First-principles data

Formula	Symmetry	System	Theory	Remark	Result
Hf$_{5}$Ru$_{4}$Pd	#123	-	r²SCAN	-	average volume of hafnium atoms by Bader partitioning 13.1 Å^3; average volume of ruthenium atoms by Bader partitioning 21.0 Å^3; average volume of palladium atoms by Bader partitioning 21.6 Å^3
monoclinic zirconium oxide	-	Al–Mg complex (Al$_{Zr}$–Mg$_{Zr}$)	HSE06	the host may rearrange around Al_Zr–Mg_Zr(+2); the host may rearrange around Al_Zr–Mg_Zr(+1)	(2+/1+) defect level above the top of the valence band 0.35 eV; (2+/1+) defect level below the bottom of the conduction band 4.86 eV
PuSbTe	P4/nmm	(100) surface, 4.3 Å film	PBEsol	-	avg. NN distance r$_{NN}$ 2.971 angstrom; z$_{max}$ − z$_{min}$ of the slab's atomic positions 3.698 angstrom; shortest interatomic distance d$_{min}$ 2.912 angstrom
NaAgCO$_{3}$	#15	-	r²SCAN	-	energy above the ground-state hull 7 meV/atom; cohesive energy E$_{c}$ 4.72 eV per atom; density ρ 4.15 g/cm³